We ran HSE06 on C₅H₁₀Cl₄N₃O₂P₃ (P1̄, triclinic) and found that its calculated least direct gap is 5.79 eV and its calculated band gap with spin-orbit coupling is 5.77 eV. When Hf3Ir2PdGaAl2 (Amm2) is calculated with r²SCAN (remark: doubtful: the k-mesh, or the interpolation on it, may be too coarse), the refractive index at 589 nm is 3.708. When a (110)-oriented surface of vacancy-ordered double perovskite rubidium hexachloropalladate(IV) (2 Cl termination above Rb₂PdCl₂, from the bulk band edges) is calculated with r2SCAN+rVV10, the surface electron affinity is 6.20 eV. We ran r2SCAN with spin–orbit coupling on H4B2O4 (P21/c) and found that its valence spin splitting is 0.00 meV, its valence spin splitting coefficient α is 0.00 eV Å, its conduction spin splitting is 0.00 meV and its conduction spin splitting coefficient α is 0.00 eV Å. We ran r²SCAN on Sr₃Ag₃Zn₈ (Immm, orthorhombic) and found that its states at the Fermi level per eV per atom of its element (Sr 4d) is 0.79, its states at the Fermi level per eV per atom of its element (Ag 4d) is 0.032 and its states at the Fermi level per eV per atom of its element (Zn 3d) is 0.006. We ran r²SCAN on a (011̄2)-oriented surface of Rh₃In₂S₂ (R3̄m, rhombohedral) (S termination above 2 Rh and, on the other side, RhIn₂ termination above S) and found that its mean surface energy is 1.04 J/m² and its mean tensile surface stress averaged over directions is 0.2 N/m. In experiments on IrSbS (tolovkite, P213), the density is 10.5 g/cm³ (calculated from X-ray cell). When IrSbS (Pbca, orthorhombic) is calculated with r²SCAN, the energy above hull is 0.0 meV/atom, the cohesive energy is 4.79 eV/atom, the density is 10.08 g/cm³ and the formation energy with spin-orbit coupling is -0.573 eV/atom. We ran r²SCAN on Ti₅O (C2/c, monoclinic) and found that its elastic constant (C46) is -26.1 GPa. We ran PBEsol on MgPb2SnSe4 (C2/m) (at 2 GPa) (remark: doubtful: the gap is so narrow that the bands may be crossed or inverted) and found that its calculated smallest direct gap is 0.398 eV. When Mn₃VSe₈ (R3̄m, rhombohedral) is calculated with r2SCAN+rVV10, the resistivity times mean free path along worst axis is 104 ×10⁻¹⁶ Ω m² and the spin polarisation of current is 47 %. When Bi₃Sb₂Te₂ (C2/m, monoclinic) is calculated with r2SCAN+rVV10, the mean Bader basin volume (Bi) is 30.6 Å³, the mean Bader basin volume (Sb) is 36.2 Å³ and the mean Bader basin volume (Te) is 39.6 Å³. We ran r²SCAN on Sc₃MnNi₈ (R3m, rhombohedral) and found that its volume is 13.1 Å³ per atom. When LiCuAl₇O₁₄H₅ (R3m, rhombohedral) is calculated with r²SCAN, the calculated band gap is 2.93 eV. When PbCu2MoO6 (Pbca) (temperature: 300) is calculated with Boltzmann equation in r2SCAN+U, the mean width of the phonons, as a share of their frequency, in r2SCAN+U at 300 K is 3.8 % and the share of the lattice thermal conductivity that is tunnelling between modes in r2SCAN+U at 300 K is 46 %. We ran WC on NaGaSTe (Cc, monoclinic) and found that its calculated band gap is 1.94 eV. When 58TiO₂-31HfO₂-11SrO glass (mol%) is calculated with r2SCAN+rVV10 (remark: a learned potential made the glass), the density is 5.723 g/cm³, the Young's modulus is 110.979 GPa, the mean coordination of the cations is 6.019, the mean bond length is 2.085 Å and the formation energy is -3.466 eV/atom. We ran r²SCAN on CaSn (Cmcm, orthorhombic) and found that its interband ε2 (3 eV) is 12 and its interband ε2 (5 eV) is 6.4. When Ca₂IrPtGe₄ (Amm2, orthorhombic) is calculated with r²SCAN, the elastic constant (C11) is 117 GPa, the elastic constant (C12) is 104 GPa, the elastic constant (C13) is 36.2 GPa, the elastic constant (C22) is 174 GPa, the elastic constant (C23) is 51.1 GPa and the elastic constant (C33) is 90.6 GPa. We ran HSE06 on Cd₄Hg₂S₄TeSe (P1, triclinic) ((001) in-plane biaxial strain of +1.5%) and found that its calculated band gap is 1.11 eV. We ran r²SCAN on the 237Np Mössbauer spectrum of Sr3Ce3NpN8 (R-3m) and found that its isomer shift against NpAl2 (Np) is -51 mm/s. When CrPd₂Ag (P4/mmm, tetragonal) is calculated with PET-OMat-S (machine-learned potential), the elastic constant C44 is 89.06 GPa, the Poisson's ratio (Hill average) is 0.305, the longitudinal speed of sound in a polycrystal is 4.495 km/s, the transverse speed of sound in a polycrystal is 2.381 km/s and the elastic Debye temperature is 316.9 K. When ScGeSbSe₄ (R3m, rhombohedral) is calculated with r2SCAN+rVV10, the calculated smallest direct gap is 0.329 eV. When ordered Sn₀.₅Ge₀.₅S (P2₁/m, monoclinic) is calculated with r2SCAN+rVV10, the formation energy is -0.38 eV per atom. We ran r²SCAN on YPdZn₂ (Cmcm, orthorhombic) and found that its absorption of a small sphere in water (400 to 700 nm) is 22 μm²/μm³ and its absorption of a small sphere in water (700 to 1350 nm) is 4.4 μm²/μm³.